Calculated properties

Cs2LiLa(BO3)2 in Pbcm | r2SCAN meta-GGA | K0 55 GPa
tetragonal AgCNH2S2 in No. 122 | r2SCAN meta-GGA | maximum squared thickness-shear coupling factor 0.7 % | maximum e31,f 0.10 C/m² | highest piezoelectric harvester figure of merit 0.13 GPa